Calculated properties

Compound, Space group, Method, Orientation-averaged linear thermal expansion coefficient α_L(300 K) [10⁻⁶/K], Average Grüneisen parameter at 300 K, C_p(300 K) [J/(mol K)], Entropy at 298.15 K [J/(mol K)]
zinc-blende MnN, F-43m, PBEsol, 1.375, 0.365, 37.66, 36.86